Calculated properties

- HfTaC2 (space group R-3m), (01-18) surface, slab: large: r2SCAN OH adsorption energy (r2SCAN) -0.78 eV